Simulation summary

Compound & Space group & Method & Remark & Total magnetic moment [μB/formula unit] \\
\hline
FeHf$_3$ & P4/mmm, #123 & LDA & - & 0.16 \\
MoMn$_3$N$_4$ & C2/m, #12 & r²SCAN & - & 0.00 \\
Ni$_3$MgP$_2$ & Amm2, #38 & r²SCAN & - & 0.00 \\
titanium ditelluride & R-3m, #166 & r2SCAN+rVV10 & - & 0.00 \\
diaspore-type scandium oxyhydroxide & - & r2SCAN+rVV10 & - & 0.00 \\
Zn2HfTiN4 & Pm & HSE06 & - & 0.00 \\
Ta$_7$Ni$_3$O$_{19}$ & P6$_3$/m, #176 & r²SCAN & the magnetic order is undecided & 3.00 \\
VHfCa$_2$O$_6$ & P4/mmm, #123 & HSE06 & doubtful; another spin order may be lower & 1.0 \\
LiMnF4 & P21/c & r²SCAN & - & 0.00 \\
hexagonal BaTiO3 & P63/mmc & HSE06 & - & 0.00 \\
AlRb$_2$CsF$_6$ & P4/nmm, #129 & r²SCAN & - & 0.00 \\
AgDySi & P-62m, #189 & r²SCAN & 4f moments left out & 0.00 \\
Mn2BiSbSe4I2 & Cm & HSE06 & another spin order may be lower & 10.0 \\
CuBe2BS4 & Pc & r²SCAN & - & 0.00 \\
Ga$_2$Mn$_2$BaO$_6$ & I-42m, #121 & PBE+U & - & 0.00 \\
CaB2CrO6 & R-3 & PBE & another spin order may be lower & 2.0 \\
SiSeF₈ & P2₁2₁2₁ & r2SCAN+rVV10 & - & 0.00 \\
HgSi$_2$O$_5$ & P2$_1$/c, #14 & r2SCAN0 & - & 0.00 \\
GaW$_2$B$_2$ & Pmmn, #59 & r²SCAN & - & 0.00 \\
NaMnSe2 & I-4m2 & r²SCAN & another spin order may be lower & 4.0 \\
Sn$_3$AgEu & I4mm, #107 & PBEsol+U & another spin order may be lower & 7.03 \\
MgY$_{2}$MnB & P4/mmm, no. 123 & PBEsol & another spin order may be lower & 1.93 \\
Ni2ScTaO6 & R3 & r2SCAN+U & - & 0.00 \\
NiPtFe$_4$ & Cmmm, #65 & MVS & another spin order may be lower & 12.54 \\
AlSr$_2$Si & R3m, #160 & r2SCAN+rVV10 & - & 0.65 \\
beta-Y2Si2O7 & C2/m & HSE06 & - & 0.00 \\
K2Mn9O19 & C2/m & r²SCAN & another spin order may be lower & 27.0 \\
GaZn$_3$Y & I4mm, #107 & r2SCAN+rVV10 & - & 0.00 \\
BeBO$_2$Br & P2$_1$, #4 & r2SCAN+rVV10 & - & 0.00 \\
Zn$_2$Li$_3$SbO$_6$ & C2/m, #12 & r2SCANh & - & 0.00 \\
SnVSSe$_3$ & Cm, #8 & HSE06+D3(BJ) & another spin order may be lower & 1.00 \\
Ga$_4$CoY & Cmcm, #63 & r²SCAN & - & 0.00 \\